DFT results

Ag2BaF8Ir (space group #10)
functional: r²SCAN shifted to the HSE06 gap
calculated onset energy in excess of the band gap E_g: 0.00 eV
direct optical absorption onset E_onset at 10 μm⁻¹: 2.34 eV
direct absorption coefficient at 589 nm: 2.9 per μm
ideal PCE at 0.5 μm absorber thickness (direct transitions only): 26.8 %

Br5PuTl (space group #15)
functional: r²SCAN+rVV10 shifted to the HSE06 gap
calculated onset energy in excess of the band gap E_g: 0.17 eV
direct optical absorption onset E_onset at 10 μm⁻¹: 2.31 eV
direct absorption coefficient at 589 nm: 4.8 per μm
ideal PCE at 0.5 μm absorber thickness (direct transitions only): 23.7 %

Bi2PdRb2 (space group #63)
functional: r²SCAN+rVV10 shifted to the HSE06 gap
calculated onset energy in excess of the band gap E_g: 0.22 eV
direct absorption coefficient at 589 nm: 45 per μm
ideal PCE at 0.5 μm absorber thickness (direct transitions only): 22.8 %

As2STe2 (space group #2)
functional: r²SCAN+rVV10 shifted to the HSE06 gap
calculated onset energy in excess of the band gap E_g: 0.25 eV
direct optical absorption onset E_onset at 10 μm⁻¹: 2.11 eV
direct absorption coefficient at 589 nm: 10 per μm
ideal PCE at 0.5 μm absorber thickness (direct transitions only): 21.1 %

BaSnS2 (space group Pmn21)
functional: r²SCAN+rVV10 shifted to the HSE06 gap
calculated onset energy in excess of the band gap E_g: 0.01 eV
direct optical absorption onset E_onset at 10 μm⁻¹: 2.39 eV
direct absorption coefficient at 589 nm: 6.3 per μm
ideal PCE at 0.5 μm absorber thickness (direct transitions only): 32.8 %

CuIS3 (space group #1)
functional: r²SCAN+rVV10 shifted to the HSE06 gap
calculated onset energy in excess of the band gap E_g: 0.31 eV
direct optical absorption onset E_onset at 10 μm⁻¹: 2.90 eV
direct absorption coefficient at 589 nm: 0.00 per μm
ideal PCE at 0.5 μm absorber thickness (direct transitions only): 8.3 %

CoAlW2O8 (space group P-1)
functional: r²SCAN+U shifted to the HSE06 gap
calculated onset energy in excess of the band gap E_g: 0.23 eV
direct optical absorption onset E_onset at 10 μm⁻¹: 3.24 eV
direct absorption coefficient at 589 nm: 1.6 per μm
ideal PCE at 0.5 μm absorber thickness (direct transitions only): 22.4 %

Mn2NiO6Sn (space group #1)
functional: r²SCAN+U shifted to the HSE06 gap
calculated onset energy in excess of the band gap E_g: 0.01 eV
direct optical absorption onset E_onset at 10 μm⁻¹: 2.49 eV
direct absorption coefficient at 589 nm: 7.1 per μm
ideal PCE at 0.5 μm absorber thickness (direct transitions only): 26.4 %

Cs3PaTe4 (space group #65)
functional: r²SCAN+rVV10 shifted to the HSE06 gap
calculated onset energy in excess of the band gap E_g: 0.30 eV
direct optical absorption onset E_onset at 10 μm⁻¹: 2.26 eV
direct absorption coefficient at 589 nm: 6.3 per μm
ideal PCE at 0.5 μm absorber thickness (direct transitions only): 21.9 %

HfO6ScV2 (space group #1)
functional: r²SCAN+U shifted to the HSE06 gap
calculated onset energy in excess of the band gap E_g: 0.07 eV
direct optical absorption onset E_onset at 10 μm⁻¹: 1.78 eV
ideal PCE at 0.5 μm absorber thickness (direct transitions only): 17.2 %

CuLaTe2 (space group #113)
functional: r²SCAN+rVV10 shifted to the HSE06 gap
calculated onset energy in excess of the band gap E_g: 0.24 eV
direct optical absorption onset E_onset at 10 μm⁻¹: 2.42 eV
direct absorption coefficient at 589 nm: 2.1 per μm
ideal PCE at 0.5 μm absorber thickness (direct transitions only): 19.9 %

As2Se3 (space group P-3m1)
functional: r²SCAN+rVV10 shifted to the HSE06 gap
calculated onset energy in excess of the band gap E_g: 0.16 eV
direct optical absorption onset E_onset at 10 μm⁻¹: 1.32 eV
direct absorption coefficient at 589 nm: 49 per μm
ideal PCE at 0.5 μm absorber thickness (direct transitions only): 26.1 %

BaCeAg2Cl8 (space group P-1)
functional: r²SCAN+rVV10 shifted to the HSE06 gap
calculated onset energy in excess of the band gap E_g: 0.13 eV
direct optical absorption onset E_onset at 10 μm⁻¹: 1.54 eV
direct absorption coefficient at 589 nm: 13 per μm
ideal PCE at 0.5 μm absorber thickness (direct transitions only): 29.5 %

AlO8W3 (space group #2)
functional: r²SCAN+U shifted to the HSE06 gap
calculated onset energy in excess of the band gap E_g: 0.35 eV
direct optical absorption onset E_onset at 10 μm⁻¹: 2.08 eV
direct absorption coefficient at 589 nm: 11 per μm
ideal PCE at 0.5 μm absorber thickness (direct transitions only): 21.1 %

TlCmS2 (space group #166)
functional: r²SCAN+rVV10 shifted to the HSE06 gap
calculated onset energy in excess of the band gap E_g: 0.75 eV
direct optical absorption onset E_onset at 10 μm⁻¹: 3.25 eV
direct absorption coefficient at 589 nm: 0.00 per μm
ideal PCE at 0.5 μm absorber thickness (direct transitions only): 4.2 %

BiInS2Te (space group #11)
functional: r²SCAN shifted to the HSE06 gap + spin-orbit coupling
calculated onset energy in excess of the band gap E_g: 0.11 eV
direct optical absorption onset E_onset at 10 μm⁻¹: 1.75 eV
direct absorption coefficient at 589 nm: 27 per μm
ideal PCE at 0.5 μm absorber thickness (direct transitions only): 27.5 %

HfMnS6Sc2 (space group #146)
functional: r²SCAN shifted to the HSE06 gap
calculated onset energy in excess of the band gap E_g: 0.13 eV
direct optical absorption onset E_onset at 10 μm⁻¹: 2.72 eV
direct absorption coefficient at 589 nm: 0.00 per μm
ideal PCE at 0.5 μm absorber thickness (direct transitions only): 10.3 %

AsNa3Sb2Sr2Yb (space group #38)
functional: r²SCAN+rVV10 shifted to the HSE06 gap
calculated onset energy in excess of the band gap E_g: 0.00 eV
direct optical absorption onset E_onset at 10 μm⁻¹: 2.25 eV
direct absorption coefficient at 589 nm: 7.6 per μm
ideal PCE at 0.5 μm absorber thickness (direct transitions only): 31.4 %

Pu2S6Tl3Y (space group #12)
functional: r²SCAN+rVV10 shifted to the HSE06 gap
calculated onset energy in excess of the band gap E_g: 0.00 eV
direct optical absorption onset E_onset at 10 μm⁻¹: 3.59 eV
direct absorption coefficient at 589 nm: 0.00 per μm
ideal PCE at 0.5 μm absorber thickness (direct transitions only): 11.8 %

Au2Cs5IO (space group #71)
functional: r²SCAN+rVV10 shifted to the HSE06 gap
calculated onset energy in excess of the band gap E_g: 0.75 eV
direct optical absorption onset E_onset at 10 μm⁻¹: 2.86 eV
direct absorption coefficient at 589 nm: 0.068 per μm
ideal PCE at 0.5 μm absorber thickness (direct transitions only): 6.2 %

K2LiGaSb2 (space group Ibam)
functional: r²SCAN+rVV10 shifted to the HSE06 gap
calculated onset energy in excess of the band gap E_g: 0.61 eV
direct optical absorption onset E_onset at 10 μm⁻¹: 2.17 eV
direct absorption coefficient at 589 nm: 8.5 per μm
ideal PCE at 0.5 μm absorber thickness (direct transitions only): 16.4 %

C4H4CuN3O3 (space group #62)
functional: r²SCAN+rVV10 shifted to the HSE06 gap
calculated onset energy in excess of the band gap E_g: 0.23 eV
direct optical absorption onset E_onset at 10 μm⁻¹: 2.63 eV
direct absorption coefficient at 589 nm: 0.00 per μm
ideal PCE at 0.5 μm absorber thickness (direct transitions only): 13.4 %

Cs10Te4Se (space group I4/m)
functional: r²SCAN+rVV10 shifted to the HSE06 gap
calculated onset energy in excess of the band gap E_g: 0.50 eV
direct optical absorption onset E_onset at 10 μm⁻¹: 3.48 eV
direct absorption coefficient at 589 nm: 0.00 per μm
ideal PCE at 0.5 μm absorber thickness (direct transitions only): 2.8 %

Bi2K8Se (space group #71)
functional: r²SCAN+rVV10 shifted to the HSE06 gap
calculated onset energy in excess of the band gap E_g: 0.22 eV
direct optical absorption onset E_onset at 10 μm⁻¹: 1.97 eV
direct absorption coefficient at 589 nm: 13 per μm
ideal PCE at 0.5 μm absorber thickness (direct transitions only): 20.1 %